Calculated properties

Calculations on MnP-type palladium monosilicide (start: PBEsol) with G0W0@PBEsol yield an excited-electron lifetime at 2 eV from one-shot GW on top of PBEsol of 9.2 fs, an electron IMFP at 2 eV from PBEsol-based G0W0 of 6.3 nm, a quasihole lifetime at 2 eV from one-shot GW on top of PBEsol of 13.9 fs, an inelastic mean free path λh for holes at 2 eV from one-shot GW with a PBEsol starting point of 6.6 nm and an electron IMFP at 5 eV from PBEsol-based G0W0 of 1.8 nm.